Simulation summary

r2SCAN meta-GGA gives LaCuAuIn in F-43m a cell volume of 349.6 Å³, a number of formula units Z of 4 and a volume per atom of 21.85 Å³. rev-vdW-DF2 predicts that ordered Sb2Te1.5Se1.5 in Cm has a cell volume (20 atoms) of 614.8 Å³. DFT (PBE) predicts that SrCuP in P63/mmc has a cell volume (Z = 2) of 126.6 Å³. r2SCAN meta-GGA gives SrCaGe2O6 in Pmc21 a cell volume of 215.0 Å³, a number of formula units Z of 2 and a volume per atom of 10.75 Å³.